We ran r²SCAN+rVV10 on Co2FeAl (100) (Fm-3m) on a WC (10-10) (P-6m2) substrate and found that its work of separation per unit area is 6.00 J/m², its shortest interfacial contact distance is 2.00 Å and its contact potential difference Φ(Co2FeAl) − Φ(WC) is -1.29 eV. When a La (100) (Fm-3m) contact to BeO (10-10) (P63mc) is calculated with r²SCAN+rVV10 with HSE06 band edges (remark: this method failed a lab check: a barrier's change between two metals on one substrate), the Φ_Bn is 3.96 eV and the Φ_Bp is 5.63 eV.